Simulation summary

SnAu2BaGe [No. 129] | DFT (r2SCAN) | orbital-resolved DOS at E_F for Ba 5d (eV⁻¹ per Ba atom) 0.50 | orbital-resolved DOS at E_F for Au 5d (eV⁻¹ per Au atom) 0.12 | orbital-resolved DOS at E_F for Sn 5s (eV⁻¹ per Sn atom) 0.036 | orbital-resolved DOS at E_F for Sn 5p (eV⁻¹ per Sn atom) 0.68 | orbital-resolved DOS at E_F for Ge 4s (eV⁻¹ per Ge atom) 0.072 | orbital-resolved DOS at E_F for Ge 4p (eV⁻¹ per Ge atom) 0.47
Ga4Ir5V [No. 123] | DFT (r2SCAN) | orbital-resolved DOS at E_F for V 3d (eV⁻¹ per V atom) 1.06 | orbital-resolved DOS at E_F for Ir 5d (eV⁻¹ per Ir atom) 0.31 | orbital-resolved DOS at E_F for Ga 4s (eV⁻¹ per Ga atom) 0.053 | orbital-resolved DOS at E_F for Ga 4p (eV⁻¹ per Ga atom) 0.096
Pd5CaB2 [No. 71] | DFT (r2SCAN) | orbital-resolved DOS at E_F for Ca 3d (eV⁻¹ per Ca atom) 0.083 | orbital-resolved DOS at E_F for Pd 4d (eV⁻¹ per Pd atom) 0.11 | orbital-resolved DOS at E_F for B 2p (eV⁻¹ per B atom) 0.26
Zn13Co [No. 12] | DFT (r2SCAN) | orbital-resolved DOS at E_F for Co 3d (eV⁻¹ per Co atom) 0.52 | orbital-resolved DOS at E_F for Zn 3d (eV⁻¹ per Zn atom) 0.004
Ga3Zr4Y2C3 [No. 15] | DFT (r2SCAN) | orbital-resolved DOS at E_F for Y 4d (eV⁻¹ per Y atom) 0.44 | orbital-resolved DOS at E_F for Zr 4d (eV⁻¹ per Zr atom) 0.48 | orbital-resolved DOS at E_F for Ga 4s (eV⁻¹ per Ga atom) 0.016 | orbital-resolved DOS at E_F for Ga 4p (eV⁻¹ per Ga atom) 0.20 | orbital-resolved DOS at E_F for C 2p (eV⁻¹ per C atom) 0.085
Ga2NiHf6 [No. 189] | DFT (r2SCAN) | orbital-resolved DOS at E_F for Hf 5d (eV⁻¹ per Hf atom) 0.99 | orbital-resolved DOS at E_F for Ni 3d (eV⁻¹ per Ni atom) 0.36 | orbital-resolved DOS at E_F for Ga 4s (eV⁻¹ per Ga atom) 0.016 | orbital-resolved DOS at E_F for Ga 4p (eV⁻¹ per Ga atom) 0.25
Ag8Te2S [No. 12] | DFT (r2SCAN) | orbital-resolved DOS at E_F for Ag 4d (eV⁻¹ per Ag atom) 0.055 | orbital-resolved DOS at E_F for Te 5s (eV⁻¹ per Te atom) 0.020 | orbital-resolved DOS at E_F for Te 5p (eV⁻¹ per Te atom) 0.41 | orbital-resolved DOS at E_F for S 3p (eV⁻¹ per S atom) 0.49
MoV12Si3 [No. 47] | DFT (r2SCAN) | orbital-resolved DOS at E_F for V 3d (eV⁻¹ per V atom) 1.02 | orbital-resolved DOS at E_F for Mo 4d (eV⁻¹ per Mo atom) 0.22 | orbital-resolved DOS at E_F for Si 3p (eV⁻¹ per Si atom) 0.11